Simulation summary

Ruddlesden-Popper Sr₃Cr₂O₇ in I4/mmm; DFT-r2SCAN; net moment per formula unit 0.00 μB